DFT-LDA gives cinnabar-type mercuric selenide (P3₂21) (2 GPa) a lowest optical phonon at the zone centre (negative if imaginary) of 33.29 cm⁻¹.
rVV10 gives Ga1 Sc3 Se3 Te3 (Pm) a lowest optical phonon at the zone centre (negative if imaginary) of 41.62 cm⁻¹.
DFT-LDA gives Ti6O (P-31m) a lowest optical phonon at the zone centre (negative if imaginary) of 136.4 cm⁻¹.
HSE06 hybrid DFT predicts that zinc aluminate spinel (uniaxial strain ∥ [110]: -1.5%) has a lowest optical phonon at the zone centre (negative if imaginary) of 193.8 cm⁻¹.